Calculations on YTi2Ru3 [P4/mmm, tetragonal] with r2SCAN yield a conventional cell volume of 96.11 Å³ and a number of formula units Z of 1.
Calculations on Ge4Si [C2/m, monoclinic] with PET-OMat-S (machine-learned potential) yield a conventional cell volume of 461.6 Å³ and a number of formula units Z of 4.
With PBEsol, we obtain for SrSeO4 [I41/a, tetragonal] a conventional cell volume of 330.3 Å³ and a number of atoms in the cell of 24.
Calculations on Mg2MnFeO6 [P4/mmm, tetragonal] with PET-OMat-S (machine-learned potential) yield a conventional cell volume of 105.4 Å³ and a number of atoms in the cell of 10.
Calculations on InGa2AlAs4 [I-42m, tetragonal] with BEEF-vdW yield a conventional cell volume of 406.6 Å³, a number of formula units Z of 2 and a volume per atom of 25.41 Å³.
With r2SCAN, we obtain for Ta3In2S6 [R32, rhombohedral] (remark: doubtful: this method may have relaxed the cell to another structure than the given one) a conventional cell volume (hexagonal axes) of 741.8 Å³, a number of atoms in the cell of 33 and a volume per atom of 22.48 Å³.
Calculations on CoAgAl [F-43m, cubic] with EAM (force field) (remark: not the ground state) yield a conventional cell volume (Z = 4) of 210.1 Å³.
Calculations on KSr5TaO8 [Immm, orthorhombic] with r2SCAN yield a conventional cell volume of 520.8 Å³ and a number of formula units Z of 2.
Calculations on α-quartz SiO2 with PBEsol yield a conventional cell volume (Z = 3) of 116.2 Å³.
With r2SCAN, we obtain for BiW2O6 [C2/c, monoclinic] a conventional cell volume (Z = 4) of 457.6 Å³.
Calculations on Lu10Mn12CuC18 [I-43m, cubic] with r2SCAN yield a conventional cell volume of 987.3 Å³ and a number of atoms in the cell of 82.
With r2SCAN, we obtain for Mg3Ga6Al4Sn3P16 [P-43n, cubic] a conventional cell volume of 1407 Å³, a number of formula units Z of 2 and a volume per atom of 21.98 Å³.
Calculations on Hf6Rh3Au4Sn7 [C2, monoclinic] with r2SCAN yield a conventional cell volume (40 atoms) of 901.2 Å³.
Calculations on ScZrFe2RuAl [Cmc21, orthorhombic] with r2SCAN yield a conventional cell volume (24 atoms) of 376.3 Å³ and a volume per atom of 15.68 Å³.
With PET-OMAD-S (machine-learned potential), we obtain for Ir3Ga2Al [P4/mmm, tetragonal] a conventional cell volume (Z = 1) of 81.72 Å³.
Calculations on ZrS3 [P21/m] with HSE06+D3(BJ) yield a conventional cell volume (Z = 2) of 157.6 Å³ and a volume per atom of 19.71 Å³.